Simulation summary

Calculations on AuBiS2 (P3m1) with PBE+D3(BJ) yield a cell volume (Z = 1) of 105.0 Å³.

Calculations on Y2HfAs3 (P-3m1) with hybrid DFT (HSE06) yield a cell volume (Z = 1) of 135.6 Å³.

Calculations on Al2RuO5 (C2/c) with DFT (r2SCAN) yield a cell volume (Z = 4) of 295.4 Å³.

With DFT (r2SCAN), we obtain for Ni4PtAl5 (P4/mmm) a cell volume of 122.8 Å³, a number of formula units Z of 1 and a volume per atom of 12.28 Å³.

With DFT (PBEsol), we obtain for Zn2Al3InO8 (R-3m) a cell volume (hexagonal axes) of 430.5 Å³, a number of atoms in the cell of 42 and a volume per atom of 10.25 Å³.

With DFT (r2SCAN), we obtain for Sc6AlN7 (R-3) a cell volume (hexagonal axes, Z = 3) of 460.9 Å³.

Calculations on MoRhIr6 (P-6m2) with DFT (r2SCAN) yield a cell volume (Z = 1) of 114.2 Å³.

Calculations on YNiPdIn (F-43m) with DFT (r2SCAN) yield a cell volume of 290.1 Å³ and a number of atoms in the cell of 16.

With DFT (r2SCAN), we obtain for KLaFe4Co2 (Amm2) a cell volume of 299.5 Å³ and a number of atoms in the cell of 16.

With DFT (r2SCAN), we obtain for MgSiO3 (R32) a cell volume (hexagonal axes, Z = 6) of 258.7 Å³.

With DFT (LDA), we obtain for CuTlSe2 (P-4m2) a cell volume of 96.97 Å³ and a number of formula units Z of 1.

Calculations on TiNb2C3 (Immm) with SevenNet-0 (machine-learned potential) yield a cell volume of 132.3 Å³ and a number of formula units Z of 2.

Calculations on Sn4S3Te (Amm2) with mBEEF yield a cell volume of 437.9 Å³ and a number of formula units Z of 2.

With DFT (PBEsol), we obtain for β-Y2Si2O7 (C2/m) a cell volume of 285.1 Å³, a number of atoms in the cell of 22 and a volume per atom of 12.96 Å³.

Calculations on HfVN2 (Pmmn) with DFT (PBEsol) (remark: not the ground state; doubtful) yield a cell volume (8 atoms) of 80.40 Å³.

Calculations on Sc2O2Te (C2/c) with r²SCAN+rVV10 yield a cell volume of 333.2 Å³ and a number of atoms in the cell of 20.

Calculations on Na2Li2HfO4 (C2/m) with PET-OMat-S (machine-learned potential) yield a cell volume of 219.8 Å³ and a number of atoms in the cell of 18.

With MACE-MPA-0 (machine-learned potential), we obtain for Fe3Co2Mn (P-3m1) a cell volume of 69.02 Å³ and a number of atoms in the cell of 6.

With MACE-MPA-0 (machine-learned potential), we obtain for YZr3 (Pmm2) a cell volume of 99.67 Å³ and a number of atoms in the cell of 4.

Calculations on In2B3As5 (Imm2) with DFT (PBEsol) yield a cell volume (20 atoms) of 368.9 Å³ and a volume per atom of 18.45 Å³.

With PET-OMat-S (machine-learned potential), we obtain for HgPbSe2 (P-4m2) a cell volume of 142.8 Å³, a number of atoms in the cell of 4 and a volume per atom of 35.70 Å³.

Calculations on NbAuMg (P63/mmc) with PET-MAD-S 1.6 (machine-learned potential) yield a cell volume (Z = 2) of 105.7 Å³ and a volume per atom of 17.62 Å³.

Calculations on RbSn2Cl5 (I4/mcm) with r²SCAN+rVV10 yield a cell volume (32 atoms) of 897.0 Å³.

Calculations on Mn3Ta2O8 (I41/a) with rev-vdW-DF2 yield a cell volume of 1239 Å³ and a number of formula units Z of 8.